With r2SCAN, we obtain for Fe3N3H2 [P1, No. 1] a unit cell volume (Z = 1) of 79.92 Å³.